Computed values

tetragonal Cd2 Ge1 P4 Si1 (I$\bar{4}$), T/K = 600 by r²SCAN -> lattice thermal conductivity along the a axis 5.8 W/m·K, lattice contribution to the b-axis thermal conductivity 5.8 W/m·K, lattice thermal conductivity along the c axis 5.4 W/m·K
monoclinic potassium tetrafluoroaluminate (P2$_1$/m), T/K = 300 by r²SCAN -> lattice thermal conductivity along the a axis 1.7 W/m·K, lattice contribution to the b-axis thermal conductivity 5.0 W/m·K, lattice thermal conductivity along the c axis 4.1 W/m·K
tetragonal Al2 Ge1 Mg1 N4 (I$\bar{4}$2m), T/K = 300 by r²SCAN -> κ$_{lat}$ 92 W/m·K, monoisotopic lattice thermal conductivity 100 W/m·K, lattice thermal conductivity at a crystallite size of 100 nm 34 W/m·K, lattice thermal diffusivity (D$_{lat}$) 39 mm²/s, volumetric heat capacity at constant volume 2.40 MJ/(m³ K), heat-capacity-weighted mean anharmonic linewidth relative to frequency (%) 0.25
BiBO3 (P21/c), at 300 K by r²SCAN -> lattice thermal conductivity along the a axis 2.1 W/m·K, lattice contribution to the b-axis thermal conductivity 2.1 W/m·K, lattice thermal conductivity along the c axis 2.3 W/m·K
hexagonal potassium disulfide (P$\bar{6}$2m), T/K = 300 by r2SCAN+rVV10 -> lattice thermal conductivity along the a axis 2.0 W/m·K, lattice contribution to the b-axis thermal conductivity 2.0 W/m·K, lattice thermal conductivity along the c axis 1.6 W/m·K
Ba3AlAs3 (Cmce), at 300 K by r2SCAN+rVV10 -> lattice thermal conductivity along the a axis 1.1 W/m·K, lattice contribution to the b-axis thermal conductivity 1.1 W/m·K, lattice thermal conductivity along the c axis 1.2 W/m·K
monoclinic Ba1 Co3 O6 (C2/m), T/K = 300 by r2SCAN+U -> lattice thermal conductivity along the a axis 38 W/m·K, lattice contribution to the b-axis thermal conductivity 34 W/m·K, lattice thermal conductivity along the c axis 7.8 W/m·K
tetragonal Ag2 Al1 B1 S4 (I$\bar{4}$), T/K = 300 by r²SCAN -> lattice thermal conductivity along the a axis 1.3 W/m·K, lattice contribution to the b-axis thermal conductivity 1.3 W/m·K, lattice thermal conductivity along the c axis 1.1 W/m·K